Simulation summary

At the r²SCAN level, KClO4 (Pnma) shows an isochoric heat capacity (50 K) of 40.8 J/(mol K), an isochoric heat capacity (100 K) of 64.2 J/(mol K), an isochoric heat capacity (200 K) of 85.2 J/(mol K), an isochoric heat capacity (298 K) of 102.0 J/(mol K), an isochoric heat capacity (600 K) of 129.6 J/(mol K) and an isochoric heat capacity (1000 K) of 141.6 J/(mol K). In the lab, KClO4 (Pnma) shows a heat capacity of 112 J/(mol K) (298 K).

According to r2SCAN+rVV10, ordered Sr0.2Ca0.8Se (#12) has an isochoric heat capacity (50 K) of 15.8 J/(mol K), an isochoric heat capacity (100 K) of 34.6 J/(mol K), an isochoric heat capacity (200 K) of 45.2 J/(mol K), an isochoric heat capacity (298 K) of 47.6 J/(mol K), an isochoric heat capacity (600 K) of 49.4 J/(mol K) and an isochoric heat capacity (1000 K) of 49.6 J/(mol K).

At the r²SCAN level, LiAg3Ir2O6 (C2/m) shows an isochoric heat capacity (50 K) of 61 J/(mol K), an isochoric heat capacity (100 K) of 122 J/(mol K), an isochoric heat capacity (200 K) of 202 J/(mol K), an isochoric heat capacity (298 K) of 242 J/(mol K), an isochoric heat capacity (600 K) of 282 J/(mol K) and an isochoric heat capacity (1000 K) of 293 J/(mol K).

According to r²SCAN, Ca2Hf3S8 (#12) has an isochoric heat capacity (50 K) of 77 J/(mol K), an isochoric heat capacity (100 K) of 174 J/(mol K), an isochoric heat capacity (200 K) of 266 J/(mol K), an isochoric heat capacity (298 K) of 296 J/(mol K), an isochoric heat capacity (600 K) of 317 J/(mol K) and an isochoric heat capacity (1000 K) of 321 J/(mol K).

At the r²SCAN level, Nb2FePtSn2 (I-42d) shows an isochoric heat capacity (50 K) of 35.4 J/(mol K), an isochoric heat capacity (100 K) of 89.4 J/(mol K), an isochoric heat capacity (200 K) of 129.6 J/(mol K), an isochoric heat capacity (298 K) of 139.8 J/(mol K), an isochoric heat capacity (600 K) of 147.0 J/(mol K) and an isochoric heat capacity (1000 K) of 148.8 J/(mol K).

At the r²SCAN level, AgAlCr4Se8 (#216) shows an isochoric heat capacity (50 K) of 90 J/(mol K), an isochoric heat capacity (100 K) of 206 J/(mol K), an isochoric heat capacity (200 K) of 298 J/(mol K), an isochoric heat capacity (298 K) of 325 J/(mol K), an isochoric heat capacity (600 K) of 343 J/(mol K) and an isochoric heat capacity (1000 K) of 347 J/(mol K).

According to r²SCAN, α-Ba2P2O7 has an isochoric heat capacity (50 K) of 48 J/(mol K), an isochoric heat capacity (100 K) of 100 J/(mol K), an isochoric heat capacity (200 K) of 155 J/(mol K), an isochoric heat capacity (298 K) of 189 J/(mol K), an isochoric heat capacity (600 K) of 240 J/(mol K) and an isochoric heat capacity (1000 K) of 260 J/(mol K).

According to r²SCAN, kesterite Ag2ZnSnS4 has an isochoric heat capacity (50 K) of 71.2 J/(mol K), an isochoric heat capacity (100 K) of 120.8 J/(mol K), an isochoric heat capacity (200 K) of 168.8 J/(mol K), an isochoric heat capacity (298 K) of 184.0 J/(mol K), an isochoric heat capacity (600 K) of 195.2 J/(mol K) and an isochoric heat capacity (1000 K) of 198.4 J/(mol K).

At the r²SCAN level, Sr2LaCu2GaO7 (#46) shows an isochoric heat capacity (50 K) of 51 J/(mol K), an isochoric heat capacity (100 K) of 134 J/(mol K), an isochoric heat capacity (200 K) of 229 J/(mol K), an isochoric heat capacity (298 K) of 270 J/(mol K), an isochoric heat capacity (600 K) of 308 J/(mol K) and an isochoric heat capacity (1000 K) of 318 J/(mol K).

According to r²SCAN, Gd3RuO7 (#36) has an isochoric heat capacity (50 K) of 43 J/(mol K), an isochoric heat capacity (100 K) of 100 J/(mol K), an isochoric heat capacity (200 K) of 180 J/(mol K), an isochoric heat capacity (298 K) of 220 J/(mol K), an isochoric heat capacity (600 K) of 257 J/(mol K) and an isochoric heat capacity (1000 K) of 268 J/(mol K).

At the r2SCAN+U level, ZnNiTiO4 (#74) shows an isochoric heat capacity (50 K) of 15.4 J/(mol K), an isochoric heat capacity (100 K) of 49.0 J/(mol K), an isochoric heat capacity (200 K) of 104.3 J/(mol K), an isochoric heat capacity (298 K) of 133.7 J/(mol K), an isochoric heat capacity (600 K) of 162.4 J/(mol K) and an isochoric heat capacity (1000 K) of 170.1 J/(mol K).

At the r2SCAN+rVV10 level, PtP2S6 (C2) shows an isochoric heat capacity (50 K) of 38.7 J/(mol K), an isochoric heat capacity (100 K) of 94.5 J/(mol K), an isochoric heat capacity (200 K) of 158.4 J/(mol K), an isochoric heat capacity (298 K) of 187.2 J/(mol K), an isochoric heat capacity (600 K) of 213.3 J/(mol K) and an isochoric heat capacity (1000 K) of 220.5 J/(mol K).

At the r2SCAN+U level, Nd3FeO6 (#36) shows an isochoric heat capacity (50 K) of 36 J/(mol K), an isochoric heat capacity (100 K) of 92 J/(mol K), an isochoric heat capacity (200 K) of 167 J/(mol K), an isochoric heat capacity (298 K) of 203 J/(mol K), an isochoric heat capacity (600 K) of 236 J/(mol K) and an isochoric heat capacity (1000 K) of 244 J/(mol K).

At the r²SCAN level, Rb2CdP2O7 (P21/c) shows an isochoric heat capacity (50 K) of 71 J/(mol K), an isochoric heat capacity (100 K) of 121 J/(mol K), an isochoric heat capacity (200 K) of 178 J/(mol K), an isochoric heat capacity (298 K) of 212 J/(mol K), an isochoric heat capacity (600 K) of 265 J/(mol K) and an isochoric heat capacity (1000 K) of 284 J/(mol K).

According to r²SCAN, half-Heusler TaCoSn (F-43m) has an isochoric heat capacity (50 K) of 16.8 J/(mol K), an isochoric heat capacity (100 K) of 43.5 J/(mol K), an isochoric heat capacity (200 K) of 63.9 J/(mol K), an isochoric heat capacity (298 K) of 69.6 J/(mol K), an isochoric heat capacity (600 K) of 73.5 J/(mol K) and an isochoric heat capacity (1000 K) of 74.4 J/(mol K).

At the r2SCAN+rVV10 level, CsC3N3Se3 (#15) shows an isochoric heat capacity (50 K) of 90 J/(mol K), an isochoric heat capacity (100 K) of 134 J/(mol K), an isochoric heat capacity (200 K) of 178 J/(mol K), an isochoric heat capacity (298 K) of 198 J/(mol K), an isochoric heat capacity (600 K) of 221 J/(mol K) and an isochoric heat capacity (1000 K) of 233 J/(mol K).

According to r2SCAN+U+rVV10, VMoO5 (P4/n) has an isochoric heat capacity (50 K) of 18.9 J/(mol K), an isochoric heat capacity (100 K) of 53.9 J/(mol K), an isochoric heat capacity (200 K) of 100.8 J/(mol K), an isochoric heat capacity (298 K) of 125.3 J/(mol K), an isochoric heat capacity (600 K) of 156.8 J/(mol K) and an isochoric heat capacity (1000 K) of 167.3 J/(mol K).

At the r²SCAN level, ZnGaAsS (#160) shows an isochoric heat capacity (50 K) of 25.2 J/(mol K), an isochoric heat capacity (100 K) of 55.2 J/(mol K), an isochoric heat capacity (200 K) of 83.2 J/(mol K), an isochoric heat capacity (298 K) of 91.6 J/(mol K), an isochoric heat capacity (600 K) of 97.6 J/(mol K) and an isochoric heat capacity (1000 K) of 98.8 J/(mol K).

At the r²SCAN level, SrCeN2 (#166) shows an isochoric heat capacity (50 K) of 19.6 J/(mol K), an isochoric heat capacity (100 K) of 49.6 J/(mol K), an isochoric heat capacity (200 K) of 78.4 J/(mol K), an isochoric heat capacity (298 K) of 88.8 J/(mol K), an isochoric heat capacity (600 K) of 96.8 J/(mol K) and an isochoric heat capacity (1000 K) of 98.8 J/(mol K).

According to r2SCAN+U, Sr2WMoO6 (#14) has an isochoric heat capacity (50 K) of 38 J/(mol K), an isochoric heat capacity (100 K) of 97 J/(mol K), an isochoric heat capacity (200 K) of 167 J/(mol K), an isochoric heat capacity (298 K) of 201 J/(mol K), an isochoric heat capacity (600 K) of 234 J/(mol K) and an isochoric heat capacity (1000 K) of 244 J/(mol K).

At the r²SCAN level, Ag2GaS3 (#9) shows an isochoric heat capacity (50 K) of 52.2 J/(mol K), an isochoric heat capacity (100 K) of 89.4 J/(mol K), an isochoric heat capacity (200 K) of 126.6 J/(mol K), an isochoric heat capacity (298 K) of 138.0 J/(mol K), an isochoric heat capacity (600 K) of 146.4 J/(mol K) and an isochoric heat capacity (1000 K) of 148.8 J/(mol K).

According to r²SCAN, SrSi6N8 (#44) has an isochoric heat capacity (50 K) of 24 J/(mol K), an isochoric heat capacity (100 K) of 66 J/(mol K), an isochoric heat capacity (200 K) of 150 J/(mol K), an isochoric heat capacity (298 K) of 216 J/(mol K), an isochoric heat capacity (600 K) of 314 J/(mol K) and an isochoric heat capacity (1000 K) of 350 J/(mol K).

According to r2SCAN+rVV10, ordered HgTe0.25S0.75 (#31) has an isochoric heat capacity (50 K) of 24.4 J/(mol K), an isochoric heat capacity (100 K) of 36.0 J/(mol K), an isochoric heat capacity (200 K) of 45.0 J/(mol K), an isochoric heat capacity (298 K) of 47.6 J/(mol K), an isochoric heat capacity (600 K) of 49.2 J/(mol K) and an isochoric heat capacity (1000 K) of 49.6 J/(mol K).

At the r2SCAN+rVV10 level, Mg3MnSe4 (#31) shows an isochoric heat capacity (50 K) of 60.8 J/(mol K), an isochoric heat capacity (100 K) of 117.6 J/(mol K), an isochoric heat capacity (200 K) of 168.8 J/(mol K), an isochoric heat capacity (298 K) of 184.8 J/(mol K), an isochoric heat capacity (600 K) of 196.0 J/(mol K) and an isochoric heat capacity (1000 K) of 198.4 J/(mol K).